Task: estimate the PBEsol, from the optical spectrum result for SrTl3 [Fm-3m] (wavelength: 532, thickness: 10).
Answer: plasma energy of the free electrons 5.99 eV

Q: What does r2SCAN+rVV10, from the optical spectrum give for Sc2SCl2 [P-3m1, #164]?
A: The plasma energy of the free electrons is 3.40 eV.

Task: estimate the r2SCAN, from the optical spectrum result for Sr2Pt2SiP [P-6m2, #187] (wavelength: 633, thickness: 10).
Answer: plasma energy of the free electrons 5.34 eV

Task: estimate the r2SCAN+rVV10, from the optical spectrum result for Li2MgBi [Fm-3m].
Answer: plasma energy of the free electrons 6.02 eV

Q: What does r2SCAN+rVV10, from the optical spectrum give for tetragonal Zr2Cu?
A: The plasma energy of the free electrons is 3.94 eV.

Q: What does r2SCAN, from the optical spectrum give for MoPt [Pmma, #51]?
A: The plasma energy of the free electrons is 5.22 eV.

Task: estimate the r2SCAN+rVV10, from the optical spectrum result for HfZrSiI2 [P3m1, #156].
Answer: plasma energy of the free electrons 3.12 eV

Q: What does r2SCAN, from the optical spectrum give for Zr2AsTe2 [R-3m, #166]?
A: The plasma energy of the free electrons is 3.75 eV.

Q: What does r2SCAN, from the optical spectrum give for ZrPt2Zn [Fm-3m, #225]?
A: The plasma energy of the free electrons is 6.20 eV.

Task: estimate the r2SCAN, from the optical spectrum result for Rb3Cl2 [R-3m, #166].
Answer: plasma energy of the free electrons 1.93 eV

Q: What does PBE, from the optical spectrum give for Hf2Nb3 [R-3m, #166] (wavelength: 633, thickness: 10)?
A: The plasma energy of the free electrons is 5.14 eV.

Q: What does r2SCAN, from the optical spectrum give for Ba3VPt4 [I-43m, #217] (wavelength: 633, thickness: 10)?
A: The plasma energy of the free electrons is 2.30 eV.